Hf3NiAl2N (Fd-3m, no. 227) was studied in r2SCAN meta-GGA, where its colour CIELAB (L*) equals 75, its colour CIELAB (a*) equals -1, its colour CIELAB (b*) equals 4 and its colour CIELAB (C*) equals 4. Within r2SCAN meta-GGA, MgRu2Sb (Fm-3m, no. 225) is found to have a colour CIELAB (L*) of 73, a colour CIELAB (a*) of -4, a colour CIELAB (b*) of -3 and a colour CIELAB (C*) of 5. YAu2Zn2 (I4/mmm) was studied in r2SCAN meta-GGA, where its colour CIELAB (L*) equals 81, its colour CIELAB (a*) equals 11, its colour CIELAB (b*) equals 11 and its colour CIELAB (C*) equals 16. Within r2SCAN meta-GGA, CaY3Se4 (I4/mmm) is found to have a colour CIELAB (L*) of 68, a colour CIELAB (a*) of 23, a colour CIELAB (b*) of 65 and a colour CIELAB (C*) of 69. Within r2SCAN meta-GGA, Ag5Zn3 (Cmmm, no. 65) is found to have a colour CIELAB (L*) of 89, a colour CIELAB (a*) of 5, a colour CIELAB (b*) of 4 and a colour CIELAB (C*) of 7. Hf4C2PS (P-6m2, no. 187) was studied in r2SCAN meta-GGA, where its colour CIELAB (L*) equals 72, its colour CIELAB (a*) equals 7, its colour CIELAB (b*) equals 6 and its colour CIELAB (C*) equals 10. Within r2SCAN meta-GGA, Y3HfAl8 (P3m1) is found to have a colour CIELAB (L*) of 80, a colour CIELAB (a*) of 0.00, a colour CIELAB (b*) of 1 and a colour CIELAB (C*) of 1. Within r2SCAN meta-GGA, Cu8Au2Si (C2/m, no. 12) is found to have a colour CIELAB (L*) of 84, a colour CIELAB (a*) of 4, a colour CIELAB (b*) of 9 and a colour CIELAB (C*) of 9. Sc4Ru3Ge (R-3m, no. 166) was studied in r2SCAN meta-GGA, where its colour CIELAB (L*) equals 72, its colour CIELAB (a*) equals 3, its colour CIELAB (b*) equals 0.00 and its colour CIELAB (C*) equals 3. Within r2SCAN meta-GGA, Sr2ZnGa7 (P-4m2) is found to have a colour CIELAB (L*) of 81, a colour CIELAB (a*) of 2, a colour CIELAB (b*) of -2 and a colour CIELAB (C*) of 3. HfCu2P2 (P-3m1, no. 164) was studied in r2SCAN meta-GGA, where its colour CIELAB (L*) equals 71, its colour CIELAB (a*) equals 0.00, its colour CIELAB (b*) equals -3 and its colour CIELAB (C*) equals 3. Ca3PdAg2 (P4/mmm) was studied in r2SCAN meta-GGA, where its colour CIELAB (L*) equals 87, its colour CIELAB (a*) equals -1, its colour CIELAB (b*) equals 13 and its colour CIELAB (C*) equals 13. CeCo2Ge2 (I4/mmm, no. 139) was studied in r2SCAN meta-GGA, where its colour CIELAB (L*) equals 71, its colour CIELAB (a*) equals 4, its colour CIELAB (b*) equals 6 and its colour CIELAB (C*) equals 7. Within r2SCAN meta-GGA, Hf2Ni3AgAl2 (P3m1, no. 156) is found to have a colour CIELAB (L*) of 72, a colour CIELAB (a*) of -2, a colour CIELAB (b*) of -4 and a colour CIELAB (C*) of 4. Y2Ni4Sn3 (Cmce) was studied in r2SCAN meta-GGA, where its colour CIELAB (L*) equals 74, its colour CIELAB (a*) equals 2, its colour CIELAB (b*) equals 2 and its colour CIELAB (C*) equals 3. Within r2SCAN meta-GGA, Mg3PdIn3 (P63/mmc) is found to have a colour CIELAB (L*) of 90, a colour CIELAB (a*) of 0.00, a colour CIELAB (b*) of -2 and a colour CIELAB (C*) of 2.